DFT results

crystal & space group & system & functional & remark & lattice thermal conductivity perpendicular to the c axis at room temperature [W m⁻¹ K⁻¹] \\
\hline
TiGeO$_{4}$ & No. 119 & (1+1) SL & DFT (r2SCAN) & - & 25.36 \\
Mg$_{2}$SSe & No. 166 & - & DFT (PBEsol) & doubtful: two programs disagree under PBEsol & 5.401 \\